Crystal	Symmetry	Functional	Result
NSiTi2	P63/mmc, #194	DFT (LDA)	cell volume V (Z = 2) 94.34 Å³
Co6Fe4NiPd5	P-1, #2	DFT (PBEsol)	cell volume V 193.9 Å³; number of formula units Z 1
In3N4Y	Cm, #8	hybrid DFT (HSE06)	cell volume V 257.4 Å³; number of atoms in the cell 16; volume per atom 16.09 Å³
GeIKO6	P312, #149	HSE06+D3	unit cell volume 128.0 Å³; number of atoms in the cell 9
BaF6Sn2	P-3m1, #164	DFT (PBE)	cell volume V (9 atoms) 290.7 Å³; volume per atom 32.30 Å³
Al5AsP4	R3m, #160	GFN1-xTB (tight binding)	unit cell volume (hexagonal axes) 644.2 Å³; number of atoms in the cell 30
Cs3KPd2H4	Amm2	DFT (r2SCAN)	unit-cell volume 512.8 Å³; number of formula units Z 2
Ru3Co4Ag	Cm	DFT (PBEsol)	cell volume (Z = 2) 197.8 Å³